DFT (r2SCAN) gives Mg4Pd2CuAg (R-3m) a density of states at the Fermi level of 0.34 per eV per atom. DFT (r2SCAN) gives orthorhombic YCoGe₃ (No. 65) a density of states at the Fermi level of 0.51 per eV per atom. DFT (r2SCAN) predicts that rhombohedral Ni₃Sn₂As₂ (No. 166) has a density of states at the Fermi level of 0.63 per eV per atom. DFT (r2SCAN) predicts that hexagonal BaNi₄Ga₆ (No. 187) has a density of states at the Fermi level of 0.35 per eV per atom.